When PdPtAuZn [P4mm] is calculated with r²SCAN, the plasma frequency ωp is 6.91 eV, the RMS Fermi velocity is 9.52 ×10⁵ m/s, the resistivity–mean free path product (ρλ) is 10.2 ×10⁻¹⁶ Ω m², the lowest Drude plasma frequency is 6.82 eV, the max. plasma freq. is 6.96 eV and the resistivity scaling figure of merit ρλ for the best axis is 9.90 ×10⁻¹⁶ Ω m².